* Ag(001) on a TiC(001) substrate: r2SCAN+rVV10 work of separation 1.61 J/m², work of adhesion (at most twice the metal's surface energy) 1.61 J/m², contact angle 76 degrees, spacing 2.34 Å
* Fm-3m HgF2(111) on P-3m1 SnSe2(0001): r2SCAN+rVV10 work of separation 0.500 J/m², shortest distance across 3.11 Å, interface dipole 0.859 eV
* GeSe(100) [Pnma]/AgInSe2(110) [I-42d] junction: r2SCAN+rVV10 work of separation 0.31 J/m², shortest distance across 2.87 Å, interface dipole -0.45 eV
* Rh(001) on a SnO2(101) substrate: r2SCAN+rVV10 (remark: this method failed a lab check: a work of adhesion's change between two substrates) work of separation 2.30 J/m², work of adhesion (at most twice the metal's surface energy) 2.30 J/m², contact angle 105 degrees
* TaRu(101) [P4/mmm]/LuS(100) [Fm-3m] junction: r2SCAN+rVV10 work of separation 2.21 J/m², shortest distance across 2.45 Å, contact potential 2.15 eV
* BaZnO2(01-12) [P3121]/BaZnOS(010) [Cmcm] junction: r2SCAN+rVV10 work of separation 1.03 J/m², shortest distance across 2.56 Å, interface dipole -0.629 eV
* SnO(001) [P4/nmm]/SnS(100) [Pnma] junction: r2SCAN+rVV10 work of separation 0.32 J/m², shortest distance across 3.78 Å, interface dipole 0.03 eV
* R-3c Al2O3(01-12) on F-43m BeS(110): r2SCAN+rVV10 work of separation 1.29 J/m², shortest distance across 1.65 Å, interface dipole -1.83 eV
* BiGaO3(100) [Pcca]/TaON(100) [P21/c] junction, lattice match 2: r2SCAN+rVV10 work of separation 1.92 J/m², shortest distance across 1.97 Å, interface dipole -1.22 eV
* CaTiO3(100) [Pnma]/Ga2AsP(112) [P-4m2] [zincblende (110)] junction, lattice match 3: r2SCAN+rVV10 work of separation 1.29 J/m², shortest distance across 1.97 Å, interface dipole -1.35 eV
* BaSrTi2O6(110) [I4mm] [perovskite (100)]/Co3O4(100) [Fd-3m] junction: r2SCAN+rVV10 work of separation 2.38 J/m², shortest distance across 1.78 Å, interface dipole 0.328 eV
* P-1 HfZrO4(001) [baddeleyite (001)] on Pmc21 ScAlN2(010) [wurtzite (10-10)]: r2SCAN+rVV10 work of separation 2.38 J/m², shortest distance across 2.07 Å, interface dipole 1.81 eV
* GeSe(001) [Pnma]/LuNiSb(110) [F-43m] junction: r2SCAN+rVV10 work of separation 0.96 J/m², shortest distance across 2.20 Å, interface dipole 0.21 eV
* InBi(102) [P4/nmm]/4H SiC(11-20) junction: r2SCAN+rVV10 (remark: this method failed a lab check: work of separation) work of separation 1.39 J/m²
* LiZnP(110) [F-43m]/CuGaS2(101) [I-42d] junction: r2SCAN+rVV10 work of separation 0.969 J/m², shortest distance across 2.23 Å, interface dipole -0.968 eV
* P63/m PrBr3(11-20) on P-4m2 InGaSb2(001) [zincblende (100)]: r2SCAN+rVV10 work of separation 0.15 J/m², shortest distance across 3.52 Å, interface dipole -0.16 eV
* Nb3B2(111) [P4/mbm]/Pb(100) [Fm-3m] junction: r2SCAN+rVV10 work of separation 2.38 J/m², shortest distance across 2.34 Å, contact potential 0.25 eV
* Ag(001) on TiO2-ended SrTiO3(001) (cubic perovskite structure): r2SCAN+rVV10 (remark: this method failed a lab check: a work of adhesion's change between two substrates) work of separation 0.910 J/m², work of adhesion (at most twice the metal's surface energy) 0.905 J/m², contact angle 108 degrees
* Pbca PdSe2(001) on I-42d AgGaS2(101): r2SCAN+rVV10 work of separation 0.38 J/m², shortest distance across 2.76 Å, interface dipole -0.33 eV
* TaON(100) [P21/c]/Zr3GeO8(001) [I-42m] junction: r2SCAN+rVV10 work of separation 3.01 J/m², shortest distance across 1.97 Å, interface dipole 0.150 eV
* La2Zr2O7(110) [Fd-3m]/Bi2In4S9(001) [P21/m] junction: r2SCAN+rVV10 work of separation 0.88 J/m², shortest distance across 2.09 Å, interface dipole -1.44 eV
* Pnma Ca2Si(001) on P42/nmc HfO2(001): r2SCAN+rVV10 work of separation 1.31 J/m², shortest distance across 2.33 Å
* TiAl(101) [P4/mmm]/Cu(111) [Fm-3m] junction, lattice match 3: r2SCAN+rVV10 work of separation 3.45 J/m², shortest distance across 2.40 Å, contact potential -0.600 eV
* Sr(111) on a TaB(101) substrate: r2SCAN+rVV10 work of separation 1.94 J/m², work of adhesion (at most twice the metal's surface energy) 0.86 J/m², contact angle 0 degrees, spacing 2.37 Å
* P63/mmc Sr(0001) on C2/m CuAl(001), fit 2: r2SCAN+rVV10 work of separation 2.05 J/m², shortest distance across 2.90 Å, contact potential -1.73 eV